With r²SCAN+rVV10, we obtain for alpha-V2O5 (Pmmn, no. 59) a V-projected mean phonon frequency of 368 cm-1 and an O-projected mean phonon frequency of 448 cm-1.
With DFT-r2SCAN, we obtain for CoRu4Ir4 (I4/mmm, no. 139) a modulus of rigidity of 212 GPa, an E-modulus of 522 GPa, a ν of 0.23, a calculated density of 16.8 g/cc, a bulk modulus of elasticity of 327 GPa and an A_U of 0.25.
With DFT-r2SCAN, we obtain for RhPdGe2 (P21/m, no. 11) a ⟨ε_2^inter⟩ (800–2500 nm) of 22.
Calculations on Sc6WO12 (R-3, no. 148) (uniaxial [1-100] strain of -2%) with DFT-PBEsol yield a hole effective mass m_h* harmonically averaged over directions of 1.117 m0, a strain energy of 2.565 meV per atom and a σ_uniaxial (tensile > 0) of -3.466 GPa.
With DFT-HSE06, we obtain for La at the Sr position in SrTiO3 (Imma, no. 74) (remark: By its imaginary polar vibration the perfect crystal would distort at 0 K, and these numbers are for the undistorted form) an ε(+1/0) − E_v of 3.38 eV and an E_c − ε(+1/0) of 0.00 eV.
As measured, unstrained SiO2 (low-cristobalite, P41212) has a refractive index of 1.484 (at 589 nm, 298 K, synthetic, mean index, white light, immersion). As measured, unstrained SiO2 (α-quartz, P3121) has an exciton binding energy of 0.6 eV (single crystal, approximate, absorption edge minus first exciton peak). Calculations on α-cristobalite SiO2 (P41212, no. 92) (under biaxial strain of -0.5% in the (001) plane) with G0W0+BSE yield a lowest direct exciton binding energy of 1.290 eV and an index of refraction at 589 nm (excitons included) of 1.478.
With DFT-r2SCAN, we obtain for PbNpIrO6 (P-31c, no. 163) a density of states effective mass for electrons of 5.6 m0, a conduction band effective density of states N_c at 300 K of 3.4e+20 cm^-3, a gap to the next-higher conduction band in the same spin channel of 0.00 eV, a hole effective mass m_p* of 5.7 m0, a density-of-states mass m_d* for holes of 8.9 m0 and an effective density of states in the valence band at 300 K of 6.7e+20 cm^-3.
In the lab, YVO4 (I41/amd) shows a band gap of 3.8 eV. Calculations on YVO4 (P4/nbm, no. 125) with DFT-HSE06 yield a theoretical energy gap of 3.76 eV.
Calculations on TaSiCSn (R3m, no. 160) with PET-OMat-S (machine-learned potential) yield a lowest zone-center optical phonon frequency (negative if imaginary) of 57.34 cm-1.
With DFT-HSE06, we obtain for Ag2ZnSiTe4 (I-42m) a theoretical energy gap of 0.96 eV.
With DFT (LDA), we obtain for SrSbO3 (C2/m, no. 12) a ΔE_f of -2.36 eV/atom.
With DFT-PBEsol, we obtain for Co5Ni (Amm2, no. 38) an a-axis resistivity at 300 K of 3.2 uOhm cm, an electrical resistivity along the b axis at 300 K of 2.3 uOhm cm and a ρ_c(300 K) of 2.4 uOhm cm.
Calculations on AuSCl (P-1) with r²SCAN+rVV10 yield a mean Bader atomic volume of gold of 23.5 Å3, a mean Bader atomic volume of sulfur of 20.3 Å3 and a mean Bader atomic volume of chlorine of 26.8 Å3.
Calculations on IrPd2 (I4/mmm, no. 139) (at a pressure of 8 GPa) with DFT-r2SCAN yield a V/N of 14.3 Å3/atom.
Calculations on ScMgPdPt (P4mm, no. 99) with DFT-r2SCAN yield a real part of the dielectric function at 633 nm of -6.7 and an imaginary part of the dielectric function at 633 nm of 12.
With DFT-r2SCAN, we obtain for Nb5GeB2 (I4/mcm) a real part of the dielectric function at 633 nm of 4.4 and an imaginary part of the dielectric function at 633 nm of 22.
With DFT-r2SCAN, we obtain for orthorhombic LiO2 a calculated density of 2.41 g/cc, a signed distance to the hull of all other phases (positive above) of 40 meV per atom and an E_coh per atom of 3.41 eV/atom.
With DFT-PBEsol, we obtain for La4BiAs2Te (Cmmm, no. 65) a near-Fermi-level density of states (DOS, window half-width ≈ 0.4 eV) of 0.318 states/eV per atom and a relative energy E_rel (reference: P2/m ordering) of 64.35 meV per atom.
Calculations on AlB2P3 (P3m1) with SevenNet-0 (machine-learned potential) yield a lowest zone-center optical phonon frequency (negative if imaginary) of 113.8 cm-1.
Calculations on N_C substitutional defect at the Ti3SiC2(0001)//4H-SiC(0001) interface (sheet concentration of 3.05×10¹⁴ atoms/cm²) with DFT-r2SCAN (remark: an idealized interface; this method failed its lab check on Si and Ge) yield a change in n-type Schottky barrier height (doped − undoped) of -0.15 eV.
With DFT-r2SCAN, we obtain for Fe3IrPt4 (Pmma, no. 51) a density of electronic states at ε_F of 0.56 per eV per atom.
With DFT-r2SCAN, we obtain for CaZr(BO3)2 (R-3) a magnetic moment of 0.00 μB per atom.
Calculations on an O vacancy defect in beta-Mg2P2O7 (2c site (0, 0, 0.5)) with DD-RSH-CAM (remark: further charges may be stable) yield an ε(+2/0) − E_v of 4.87 eV and an E_c − ε(+2/0) of 5.25 eV.
With DFT-r2SCAN, we obtain for GdYCF2 (P3m1, no. 156) a zz component of the Gd electric-field-gradient tensor in its principal axis system of 6.01 ×10²¹ V/m², a quadrupole asymmetry parameter for gadolinium of 0.01, a Gd quadrupolar coupling constant C_Q (absolute value) of 184 MHz, a Gd NQR frequency ν_NQR (highest line) of 92.2 MHz, a zz component of the Y electric-field-gradient tensor in its principal axis system of 1.85 ×10²¹ V/m² and a quadrupole asymmetry parameter for yttrium of 0.01.